Computed values

compound  symmetry  system  theory  remark  result
ScZr14Ta  Amm2  -  r2SCAN meta-GGA  -  nearest neighbours (Zr–Ta) 2.97 Å; nearest neighbours (Zr–Zr) 3.02 Å; nearest neighbours (Sc–Zr) 3.14 Å
CHfSnZr  P63mc  -  r2SCAN meta-GGA  -  field gradient Vzz (Hf) 9.74 ×10²¹ V/m²; field gradient's asymmetry (Hf) 0.00; quadrupole coupling size (Hf) 794 MHz; highest NQR line (Hf) 170 MHz; field gradient Vzz (Zr) 3.44 ×10²¹ V/m²; field gradient's asymmetry (Zr) 0.00
Co2Hf3Zr4  C2/m  -  r2SCAN meta-GGA  -  volume 20.6 Å³/atom
Ca2IrPdP2  Pmc21  -  r2SCAN meta-GGA  -  elastic constant (C44) 40.0 GPa; elastic constant (C55) 38.1 GPa; elastic constant (C66) 26.3 GPa
Ba4Br6O  P63mc  -  r2SCAN+rVV10  -  bulk modulus 31 GPa
AgF4In  P21/c  -  r2SCAN meta-GGA  -  volume 14.6 Å³/atom
Fr2MgTe2  Ibam  -  r2SCAN+rVV10  -  electrons per atom (filled shells, Te 5s) 1.9; band centre from the valence band top (filled shells, Te 5s) -9.71 eV; electrons per atom (filled shells, Te 5p) 5.3; band centre from the valence band top (filled shells, Te 5p) -1.01 eV
Rh3Ni  I4/mmm  neutral Rh vacancy (site 1 of 2), 32-atom cell, Rh-rich  HSE06 hybrid DFT  doubtful: it includes the strain energy of another functional's geometry  formation energy 1.92 eV
ordered Al0.75Ga0.25P0.25As0.75  R3m  -  DFT (PBEsol)  -  shear modulus (Hill average) 41.82 GPa; Young's modulus (Hill average) 105.7 GPa; elastic constant C11 137.7 GPa; elastic constant C12 46.29 GPa; elastic constant C13 38.60 GPa
BaO6Sr2U  Pc  -  r2SCAN meta-GGA  -  energy above hull 11 meV/atom; cohesive energy 6.15 eV/atom; density 6.38 g/cm³; formation energy with spin-orbit coupling -3.366 eV/atom
MoTa4V  P4/mmm  -  r2SCAN meta-GGA  -  states at the Fermi level per eV per atom of its element (Ta 5d) 0.80; states at the Fermi level per eV per atom of its element (V 3d) 1.28; states at the Fermi level per eV per atom of its element (Mo 4d) 0.75
Na3Li3CdI8  R-3m  -  r2SCAN+rVV10  -  volume 31.2 Å³/atom
BaCa2Cl8Mg  P2/m  -  r2SCAN+rVV10  -  electron effective mass 0.61 m_e
CHo2N2O2  P-3m1  conduction electrons  HSE06 hybrid DFT  -  Seebeck coefficient at 600 K (doping 1e+18 per cm³) -548 μV/K; Seebeck coefficient at 600 K (doping 1e+19 per cm³) -351 μV/K; Seebeck coefficient at 600 K (doping 1e+20 per cm³) -169 μV/K; Seebeck coefficient at 600 K (doping 1e+21 per cm³) -60 μV/K
W7Ir  Pm-3  -  optB88-vdW  doubtful  density of states within about 0.2 eV of the Fermi level 0.645 states/eV per atom
Sr6Co(CN2)2N3  P21212  (110) surface, ending in Sr over N, from the bulk band edges  HSE06 hybrid DFT  The ionisation energy lies outside the usual range, so it may be wrong  surface ionization energy 2.68 eV
MoO4Zn  P2/c  mobile holes (h⁺)  r2SCAN + SOC  -  highest power factor over relaxation time (300 K) 30 ×10¹⁰ W/(m K² s); highest power factor over relaxation time (600 K) 41 ×10¹⁰ W/(m K² s); highest power factor over relaxation time (900 K) 43 ×10¹⁰ W/(m K² s)
NiO6RuYb2  C2/m  -  r2SCAN+U  -  site moments (Yb) 0.68 μB; site moments (Ni) -1.64 μB; site moments (Ru) 1.36 μB
Ti  Ibam  -  r2SCAN meta-GGA  -  electrons per atom (filled shells, Ti 3d) 3.0; band centre from the Fermi level (filled shells, Ti 3d) -1.30 eV
MgMnO8P2Sr  P-1  -  HSE06 hybrid DFT  -  calculated least direct gap 5.24 eV
CaLiMgN3Si  C2/m  evaluated at temperature T = 300 K  r2SCAN meta-GGA  -  lattice thermal conductivity 5.6 W/(m K); isotopically pure lattice thermal conductivity 5.6 W/(m K); lattice thermal conductivity in 100 nm grains 4.4 W/(m K); lattice thermal diffusivity 2.2 mm²/s; isochoric heat capacity 2.51 MJ/(m³ K); heat capacity weighted anharmonic linewidth percent of frequency 2.4
Nb2O11SrV2  Cm  conduction electrons  HSE06 + SOC  -  highest power factor over relaxation time (with a coefficient of at least 100 microvolt per K, 300 K) 7.4 ×10¹⁰ W/(m K² s)
BiIn15  P-6m2  -  r2SCAN meta-GGA  -  absorption of a small sphere in water (400 to 700 nm) 3.4 μm²/μm³; absorption of a small sphere in water (700 to 1350 nm) 0.91 μm²/μm³
AgF5Ti  C2/c  -  r2SCAN meta-GGA  -  energy above hull 3 meV/atom; cohesive energy 4.67 eV/atom; density 3.93 g/cm³
ordered Ni2Sn0.5Si0.5O4  F-43m  tetrahedral spin order  DFT-LDA  -  largest spin moment on one atom 1.480 μB; energy relative to the parallel start 21.88 meV per Ni atom
CmIBr2  C2/m  -  r2SCAN+rVV10 shifted to the HSE06 gap  -  onset of direct absorption at 1 per μm 4.61 eV; calculated onset above band gap 0.42 eV; onset of direct absorption at 10 per μm 4.77 eV; direct absorption at 589 nm 0.00 per μm; efficiency of an ideal solar cell 0.5 μm thick by direct absorption 0.0 %
Ge3IrLa  I4mm  -  r2SCAN meta-GGA  -  field gradient Vzz (La) 1.02 ×10²¹ V/m²; field gradient's asymmetry (La) 0.00; quadrupole coupling size (La) 5.10 MHz; highest NQR line (La) 1.09 MHz
junction between ZnS1−xTex (x = 0.3125) and Ge1−xSnx (x = 0.09375), pseudomorphic on Ge(110)  -  -  HSE06 + SOC  -  hole barrier from the first layer into the second -1.381 eV; calculated first layer's gap 1.955 eV; calculated second layer's gap 0.364 eV
BaMn2As2  I4/mmm  at 300 K  r2SCAN meta-GGA  -  frequency below which heat is carried (50%) 57 cm-1; frequency below which heat is carried (90%) 163 cm-1
Ti6Zn5Al  Cmmm  -  r2SCAN meta-GGA  -  formation energy -0.24 eV/atom
SnxSr1−xTe (x = 0.257)  Fm-3m  random substitutional alloy  r2SCAN+rVV10  -  mixing energy 29.2 meV/atom; interaction parameter 0.305 eV per shared site; density 5.16 g/cm³; volume above Vegard's law 0.8 %
monoclinic CuF2(110) surface  -  terminated by half a layer of F over half a layer of Cu, half a layer of F and Cu  r2SCAN meta-GGA  -  moment within spheres of topmost atoms (Cu) 0.73 μB